Calculated properties

When Cr1 Cs1 F6 Ga1 in Imma is calculated with r2SCAN+U, the quadrupole coupling size (Ga) is 21.9 MHz, the highest NQR line (Ga) is 11.0 MHz, the field gradient Vzz (Cr) is 9.87 ×10²¹ V/m², the field gradient's asymmetry (Cr) is 0.07, the quadrupole coupling size (Cr) is 35.8 MHz and the highest NQR line (Cr) is 17.9 MHz.
When C5 Mo6 in C2/m is calculated with SevenNet-l3i5 (machine-learned potential), the shear modulus (Hill average) is 69.53 GPa, the Young's modulus (Hill average) is 190.9 GPa, the Poisson's ratio (Hill average) is 0.373, the longitudinal speed of sound in a polycrystal is 6.350 km/s, the transverse speed of sound in a polycrystal is 2.859 km/s and the elastic Debye temperature is 428.0 K.